We ran r²SCAN+rVV10 with HSE06 band edges on Cu3TaS4(110) (P-43m) with a Bi2SiO5(110) (Cmc21) overlayer and found that its valence band lineup (Bi2SiO5 measured from Cu3TaS4) is -1.07 eV.
When Ag2Au3In in R32 is calculated with DFT (r2SCAN), the volumetric mass density is 14.17 g/cm^3, the energy above the convex hull of competing phases is 49 meV atom⁻¹, the cohesive energy of the solid is 3.16 eV/atom and the density of states at the Fermi energy is 0.29 per eV per atom.